Calculated properties

PBEsol gives the (0001) surface of Mg3Co2Ru [P-3m1] a work function of 3.41 eV. r2SCAN+rVV10 shifted to the HSE06 gap predicts that CsCuNpSe3 [Cmcm] has a refractive index at long wavelengths of 2.50, an electronic permittivity of 6.23, a refractive index at 589 nm of 2.94, a birefringence at long wavelengths of 0.339, a birefringence at 589 nm of 0.683 and an onset of direct absorption at 1 per μm of 2.16 eV.